{"formula": "YCu2Al", "sg": "R-3m, No. 166", "xc": "DFT-r2SCAN", "nearest-neighbour Cu–Al distance [angstrom]": 2.52, "nearest-neighbour Y–Cu distance [angstrom]": 2.77}
{"formula": "Ba2Al3", "sg": "Immm, No. 71", "xc": "DFT-r2SCAN", "mean Bader charge on barium atoms [e]": 1.00, "mean Bader charge on aluminum atoms [e]": -0.67}
{"formula": "monolayer SnS2 on 1T-TaSe2", "xc": "r2SCAN+rVV10", "unrelaxed separation energy per unit area [J m-2]": 0.237, "interface distance d [angstrom]": 3.398, "contact work function [eV]": 4.818}
{"formula": "CaAu2Ga5", "sg": "C2/m, No. 12", "xc": "DFT-r2SCAN", "orbital-resolved DOS at EF for Ca 3d (eV⁻¹ per Ca atom)": 0.21, "orbital-resolved DOS at EF for Au 5d (eV⁻¹ per Au atom)": 0.10, "orbital-resolved DOS at EF for Ga 4s (eV⁻¹ per Ga atom)": 0.11, "orbital-resolved DOS at EF for Ga 4p (eV⁻¹ per Ga atom)": 0.29}
{"formula": "Ag6ZnSn", "sg": "Amm2", "xc": "DFT-r2SCAN", "elastic constant C44 [GPa]": 42.0, "elastic constant C55 [GPa]": 37.5, "elastic constant C66 [GPa]": 36.7}
{"formula": "AuAlTe2", "sg": "Pccm, No. 49", "xc": "r2SCAN with spin–orbit coupling", "Seebeck coefficient Sa of the undoped material at 600 K [μV K⁻¹]": -5, "Seebeck coefficient Sa of the undoped material at 900 K [μV K⁻¹]": -64, "Seebeck coefficient Sb of the undoped material at 600 K [μV K⁻¹]": -587, "Seebeck coefficient Sb of the undoped material at 900 K [μV K⁻¹]": -413, "Seebeck coefficient Sc of the undoped material at 600 K [μV K⁻¹]": -53, "Seebeck coefficient Sc of the undoped material at 900 K [μV K⁻¹]": 17}
{"formula": "SrNb5O8", "sg": "P4/m, No. 83", "xc": "DFT-r2SCAN", "Sr-projected mean phonon frequency [cm^-1]": 78, "Nb-projected mean phonon frequency [cm^-1]": 230, "O-projected mean phonon frequency [cm^-1]": 427}
{"formula": "RaGaSnH", "sg": "P3m1", "xc": "r2SCAN+rVV10", "density-of-states mass of conduction electrons [m0]": 0.062, "Nc at 300 K [per cm³]": 3.9e+17, "CB1–CB2 separation [eV]": 1.48, "hole effective mass [m0]": 0.22, "mdh* [m0]": 0.48, "effective density of states at the valence band edge at 300 K [per cm³]": 8.3e+18}
{"formula": "antimony telluride (Sb2Te3)", "sg": "C2/m, No. 12", "case": "(20-1) face, Te-terminated, with Sb beneath", "xc": "r2SCAN+rVV10", "surface formation energy [J m-2]": 0.2}
{"formula": "Ga8SbAs7", "sg": "F-43m, No. 216", "case": "n-type carriers", "xc": "HSE06 with spin–orbit coupling", "largest ratio of power factor to scattering time at 300 K [×10¹⁰ W/(m K² s)]": 2.1, "largest ratio of power factor to scattering time at 600 K [×10¹⁰ W/(m K² s)]": 11, "largest ratio of power factor to scattering time at 900 K [×10¹⁰ W/(m K² s)]": 28}
{"formula": "C12H13O9Rb", "sg": "P-1", "xc": "r2SCAN+rVV10", "elastic constant C24 [GPa]": 3.1, "elastic constant C25 [GPa]": -1.8, "elastic constant C26 [GPa]": -15.2, "elastic constant C34 [GPa]": -1.5, "elastic constant C35 [GPa]": 2.4, "elastic constant C36 [GPa]": -1.3}
{"formula": "SrCaAl", "sg": "Cmcm", "xc": "DFT-r2SCAN", "ρλ along the worst axis [×10⁻¹⁶ Ω m²]": 41.4, "current spin polarization [%]": -16}
{"formula": "C3H7NO", "sg": "P-1", "xc": "r2SCAN+rVV10 shifted to the HSE06 gap", "refractive index at 589 nm for light polarized at 8° to b": 1.49, "principal refractive index at 589 nm (axis inclined 17° to c)": 1.62, "principal refractive index at 589 nm (24° from a)": 1.72}
{"formula": "SmGaSb2", "sg": "C2221, No. 20", "xc": "DFT-r2SCAN", "Tc (μ* = 0.10, no 4f moments) [K]": 0.00, "Tc (μ* = 0.16, no 4f moments) [K]": 0.00}
{"formula": "zinc-blende AlSb(110)/tetragonal HfO2(100)", "xc": "r2SCAN+rVV10 with HSE06 band edges", "valence band discontinuity ΔEv (positive if higher in AlSb) [eV]": 4.56, "conduction band discontinuity ΔEc (positive if higher in AlSb) [eV]": -0.19}
{"formula": "TiW4B6", "sg": "Cmmm, No. 65", "xc": "DFT-r2SCAN", "color coordinate L*": 81, "a* (CIELAB colour)": 1, "CIE 1976 b* coordinate": 8, "CIE 1976 a,b chroma": 8}
{"formula": "baddeleyite-type niobium oxynitride", "sg": "P21/c, No. 14", "case": "C-for-N substitution (C_N)", "xc": "r2SCAN with HSE06 band edges", "remark": "further charges may be stable", "free-to-bound emission linewidth at 300 K (electron capture in charge state 0) [eV]": 0.40}
{"formula": "cadmium oxide (CdO)", "sg": "Pm-3n, No. 223", "xc": "r2SCANh", "theoretical minimum vertical band gap [eV]": 1.270, "experiment": "CdO (Fm-3m): smallest direct gap = 2.29 eV (polycrystal, Burstein-shifted, degenerate n-type, 0.9-1.6e20 electrons per cm3, photocurrent quantum-yield spectra)"}
{"formula": "NH4Fe(SO4)2·2H2O", "sg": "P1, No. 1", "xc": "DFT-HSE06", "max abs(m) in Fe atomic spheres [μB]": 4.09}
{"formula": "SrLaCd2Si2", "sg": "Pmma, No. 51", "xc": "DFT-PBEsol", "density of states within about 0.4 eV of the Fermi energy [states/eV per atom]": 0.533}
{"formula": "In4Ga2P3As3", "sg": "P3m1, No. 156", "case": "at 1 GPa", "xc": "DFT-HSE06", "volumetric change [%]": -1.435}
{"formula": "bilayer with HfS3 on top of MoS2", "xc": "r2SCAN+rVV10 with HSE06 band edges", "remark": "this method failed a lab check: barrier for holes", "valence band discontinuity ΔEv (positive if higher in MoS2) [eV]": 0.325}
{"formula": "hexagonal Ti(0001) grown on monoclinic In2Ge2O7(010), fit 3", "xc": "r2SCAN+rVV10", "shortest interatomic distance across the interface [angstrom]": 1.91, "potential step due to the interface dipole [eV]": 0.461}
{"formula": "AgMg2InS4", "sg": "I-42m", "case": "electrons", "xc": "HSE06 with spin–orbit coupling", "thermoelectric power at 300 K and a carrier density of 1e+18 cm⁻³ [μV K⁻¹]": -312, "thermoelectric power at 300 K and a carrier density of 1e+19 cm⁻³ [μV K⁻¹]": -135, "thermoelectric power at 300 K and a carrier density of 1e+20 cm⁻³ [μV K⁻¹]": -36}
{"formula": "PdP2O6", "sg": "Pmna, No. 53", "xc": "DFT-r2SCAN", "distance to the convex hull [meV/atom]": 0.0, "cohesive energy per atom [eV atom⁻¹]": 4.97, "density ρ [g/cm³]": 3.59}
{"formula": "TiW", "sg": "I4/mmm", "xc": "DFT-r2SCAN", "DOS(EF) [per eV per atom]": 1.32}
{"formula": "K2LiAlP2", "sg": "Ibam", "case": "Al on Li's site", "xc": "r2SCAN with HSE06 band edges", "photoluminescence linewidth at 300 K for recombination of a valence-band hole with the defect in charge state +1 [eV]": 0.29}
{"formula": "palmierite-type barium phosphate", "case": "n-type carriers", "xc": "r2SCAN with spin–orbit coupling", "thermoelectric power at 300 K and a carrier density of 1e+18 cm⁻³ [μV K⁻¹]": -624, "thermoelectric power at 300 K and a carrier density of 1e+19 cm⁻³ [μV K⁻¹]": -426, "thermoelectric power at 300 K and a carrier density of 1e+20 cm⁻³ [μV K⁻¹]": -230, "thermoelectric power at 300 K and a carrier density of 1e+21 cm⁻³ [μV K⁻¹]": -73}
{"formula": "non-crystalline ZrO2-HfO2-La2O3 (33.3 mol% HfO2 and 11.1 mol% La2O3, balance ZrO2)", "xc": "r2SCAN+rVV10", "remark": "a learned potential made the glass", "average BEC of Hf [e]": 5.00, "average BEC of La [e]": 4.36, "average BEC of O [e]": -2.56, "average BEC of Zr [e]": 5.01}
{"formula": "K3PaPu3Se8", "sg": "R-3m, No. 166", "xc": "r2SCAN+rVV10 shifted to the HSE06 gap", "no(589 nm)": 2.76, "refractive index nc at 589 nm": 2.16}
{"formula": "Mg2HfIr3", "sg": "Cmmm, No. 65", "xc": "DFT-r2SCAN", "theoretical band gap with SOC [eV]": 0.00}
{"formula": "calcium gluconate (C12H22CaO14)", "sg": "C2, No. 5", "xc": "r2SCAN and r2SCAN+rVV10", "static k value": 4}